First-principles data

Sr2CaWO6 [P21/c] by PBE0 -> volume of the conventional unit cell (Z = 2) 276.6 Å³, volume per atom 13.83 Å³